First-principles data

Crystal; Space group; Method; Remark; Result
B1 neptunium monosulfide; -; DFT (r2SCAN); -; "unit-cell volume 176.1 Å³; number of atoms in the cell 8; volume per atom 22.01 Å³"
TiCrO3; R-3; DFT-PBEsol; -; cell volume V (hexagonal axes, Z = 6) 293.7 Å³
La2Ni3PtSi4; P-4m2; DFT (r2SCAN); -; "cell volume (10 atoms) 165.4 Å³; volume per atom 16.54 Å³"
Ag11ScRuO4(PO4)3; P1; DFT (r2SCAN); -; "volume of the conventional unit cell (32 atoms) 450.6 Å³; volume per atom 14.08 Å³"
Co2O(PO4); P4122; DFT (r2SCAN); -; "volume of the conventional unit cell 344.0 Å³; number of formula units Z 4"
boron arsenide; P63/mmc; r2SCAN+rVV10; -; unit cell volume (4 atoms) 73.81 Å³
VIr7; Fm-3m; DFT (LDA); -; "volume of the unit cell 433.8 Å³; number of atoms in the cell 32"
LiMn2N3; Cmc21; DFT (r2SCAN); -; "volume of the conventional unit cell (24 atoms) 260.4 Å³; volume per atom 10.85 Å³"
Li2Ga2AlGe; P1; DFT-PBE; -; "unit cell volume 218.3 Å³; number of atoms in the cell 12"
Ca4MgAu; F-43m; DFT (r2SCAN); -; unit cell volume (96 atoms) 3133 Å³
CsAlTiO4; F-43m; DFT (r2SCAN); -; unit-cell volume (Z = 4) 554.7 Å³
TaRu8; I4/mmm; GFN1-xTB (tight binding); -; "unit cell volume 252.5 Å³; number of atoms in the cell 18"
C5Ge2Si3; R3m; DFT (r2SCAN); -; "volume of the conventional unit cell (hexagonal axes) 335.8 Å³; number of formula units Z 3"
KTcP; P4/nmm; r2SCAN+rVV10; -; "cell volume V 161.1 Å³; number of formula units Z 2; volume per atom 26.85 Å³"
Sn2GeTe3; P-3m1; PET-MAD-S 1.6 (machine-learned potential); -; volume of the unit cell (6 atoms) 183.1 Å³
Cs2PtI6; Fm-3m; PET-MAD-S 1.6 (machine-learned potential); -; "unit cell volume 1527 Å³; number of formula units Z 4"
YScZrO5; P-1; DFT (r2SCAN); -; conventional cell volume (Z = 4) 402.6 Å³
Cs2LiAsBr6; P4/mmm; DFT-PBEsol; -; "unit cell volume (Z = 1) 313.3 Å³; volume per atom 31.33 Å³"
Zr6W; R-3; EAM (force field); -; "unit cell volume (hexagonal axes, 21 atoms) 454.9 Å³; volume per atom 21.66 Å³"
LiAgAl2Se3Te; P1; DFT (r2SCAN); -; volume of the unit cell (Z = 1) 203.4 Å³
Mg2HgMnTe4; P3m1; SCAN; not the ground state; unit-cell volume (Z = 1) 265.8 Å³
Fe5Rh; C2/m; MACE-MPA-0 (machine-learned potential); -; conventional cell volume (Z = 2) 150.0 Å³
Mg2(BO3)F; R-3c; DFT (r2SCAN); -; unit-cell volume (hexagonal axes, Z = 6) 664.4 Å³
Sc4Mg3Ni; P4/mmm; DFT (r2SCAN); -; unit cell volume (Z = 1) 171.6 Å³
Na2AuSbCl6; P1; r2SCAN+rVV10; -; volume of the conventional unit cell (10 atoms) 261.7 Å³
Zr3Pb; Cmcm; DFT-PBEsol; -; "unit cell volume 353.9 Å³; number of atoms in the cell 16; volume per atom 22.12 Å³"
BiCrO3; P4mm; DFT-PBE; not the ground state; "cell volume 61.83 Å³; number of formula units Z 1"
CsNa2SbSeS3; Cm; DFT (r2SCAN); -; "unit cell volume 494.7 Å³; number of atoms in the cell 16"
LaZrZn6; P-6m2; MACE-MPA-0 (machine-learned potential); -; "cell volume V (Z = 1) 149.8 Å³; volume per atom 18.73 Å³"
Ta2Ti3Ni; R-3m; DFT (r2SCAN); -; "unit cell volume (hexagonal axes, 18 atoms) 291.0 Å³; volume per atom 16.17 Å³"
Ba2AgCuAs2; P-6m2; PBEsol+D3(BJ); -; unit cell volume (6 atoms) 146.2 Å³
calcite-type vanadium borate; -; r2SCANh; -; volume of the unit cell (hexagonal axes, 30 atoms) 267.3 Å³